Simulation summary

compound & symmetry & case & method & remark & result \\
\hline
orthorhombic GaZn2PtY & Imm2 & - & r2SCAN & - & electron occupation of the 4d subshell per yttrium atom 2.2; yttrium 4d band centre (filled states only, Fermi level at zero) -2.61 eV; electron occupation of the 5d subshell per platinum atom 9.1; platinum 5d band centre (filled states only, Fermi level at zero) -3.59 eV; electron occupation of the 3d subshell per zinc atom 9.9; zinc 3d band centre (filled states only, Fermi level at zero) -7.56 eV \\
trigonal Mn8SeTe7 & P3m1 & lattice fixed to that of Zn8SeTe7 & r2SCAN+rVV10 & - & net magnetization 2.5 μB per atom \\
Rh2Si contact on germanium(001) & - & - & r2SCAN with HSE06 band edges & this method failed a lab check: a barrier's change between two contacts on one III–V crystal; this method failed a lab check: a barrier's change between two nitrides or other such compounds on Si or Ge & n-type barrier height 0.625 eV; p-type barrier height 0.0280 eV \\
tetragonal Zr8N5 & P-4m2 & - & r2SCAN & - & formation enthalpy -1.5 eV per atom \\
monoclinic La3SbPO & P21/m & - & r2SCAN+rVV10 & - & free-carrier plasma frequency 2.13 eV; rms Fermi velocity ⟨v_F²⟩^(1/2) 3.46 ×10⁵ m/s; resistivity–mean free path product (ρλ) 39.8 ×10⁻¹⁶ Ω m²; smallest principal plasma frequency 1.70 eV; Drude plasma energy (maximum over directions) 2.41 eV; best-axis ρλ 31.3 ×10⁻¹⁶ Ω m² \\
L12 Fe3Ge & - & - & r2SCAN & - & average frequency weighted by the Fe partial VDOS 206 cm^-1; average frequency weighted by the Ge partial VDOS 182 cm^-1 \\
tetragonal Pt5ScSi & P4/mmm & - & r2SCAN & - & unscreened plasma energy ħω_pl 4.5 eV; rms Fermi velocity 0.62 ×10⁶ m/s; logarithmic average phonon frequency ω_log 14 meV; ħω̄_2 18 meV; Eliashberg function moment 2∫ω α²F(ω) dω 60 meV²; energy below which phonons contribute 50% of the EPC constant λ 12 meV \\
AgMnAs2O7 & C2 & - & HSE06 & - & computed direct gap E_g^dir 1.88 eV \\